DFT results

r2SCAN run on NaWNF4 [Cc, no. 9] finished: formation energy from the elements = -2.4 eV per atom
r2SCANh run on Lu2BiO4Br [Amm2, no. 38] finished: magnetization M = 0.0 μB per atom
HSE06 run on skutterudite iridium triphosphide [Im-3, no. 204] finished: calculated band gap = 0.7 eV
r2SCAN+U run on Ni3FeO4 [C2/m] finished: signed distance to the hull of all other phases (positive above) = 44 meV atom⁻¹
r2SCAN+rVV10 run on GaSbO3 [R-3, no. 148] finished: volume = 15 Å3/atom
PET-MAD-S 1.6 (machine-learned potential) run on fluorite-type AuIn2 (remark: without LO-TO splitting) finished: highest phonon wavenumber at q = 0 (without LO–TO splitting) = 112 cm^-1
r2SCAN+rVV10 run on Na2Be3Al2F14 [P2_1/m, no. 11] finished: density ρ = 2.32 g cm⁻³, signed distance to the hull of all other phases (positive above) = 23 meV atom⁻¹, cohesive energy of the solid = 5.18 eV per atom
PBE+D3(BJ) run on TaTe2 (tantalum ditelluride) [P6_3mc, no. 186], atomically thin sheet, 4 layers thick finished: cleaving energy = 0.7 J m-2
PBE+D3(BJ) run on NiGa2S4 (nickel gallium sulfide) [P-3m1, no. 164], atomically thin sheet, 2 layers thick (remark: not the ground state) finished: cleaving energy = 0.3 J m-2
PET-MAD-S 1.6 (machine-learned potential) run on rutile tin dioxide, under biaxial strain of -0.75% in the (001) plane finished: elastic strain energy = 1.360 meV atom⁻¹, average in-plane stress (tensile positive) = -2.441 GPa
r2SCAN run on Mn3Sb2 [P42/nmc] finished: maximum local magnetic moment = 4.25 μ_B, volume magnetization μ0M = 0.00 T, FM stabilisation energy against the most favourable competing order = -258 meV per magnetic atom
PET-OMat-S (machine-learned potential) run on MgO [F-43m] finished: bulk elastic modulus = 113 GPa [measured: MgO (magnesiowustite): bulk modulus = 160 GPa (isothermal)]